Computed values

When Ba3ScZn4 in P4/mmm, No. 123 is calculated with r2SCAN, the wavelength (dip in reflectance) is 600 nm and the reflectance (dip in reflectance) is 52 %.
When TiTa3In2C2 in P3m1, No. 156 is calculated with r2SCAN, the wavelength (dip in reflectance) is 570 nm and the reflectance (dip in reflectance) is 44 %.
We ran r2SCAN on Sc4Co3In in P4/mmm, No. 123 and found that its wavelength (dip in reflectance) is 600 nm and its reflectance (dip in reflectance) is 44 %.
We ran r2SCAN on Ti3PdN in I4/mcm, No. 140 and found that its wavelength (dip in reflectance) is 560 nm and its reflectance (dip in reflectance) is 46 %.